DFT results

| Formula | Space group | Method | Refractive index at long wavelengths | Electronic permittivity | Refractive index at 589 nm | Birefringence at long wavelengths | Birefringence at 589 nm | Abbe number | measured |
|---|---|---|---|---|---|---|---|---|---|
| LiNbO3 | C2/c | r2SCAN shifted to the HSE06 gap | 2.01 | 4.04 | 2.06 | 0.154 | 0.169 | 30 | LiNbO3 (R3c): refractive index 2.272 (single crystal, at 700 nm), electronic permittivity 4.5 (single crystal, at 1060 nm, square of refractive index at 1.06 um), size of the birefringence 0.09 (single crystal, at 589 nm) |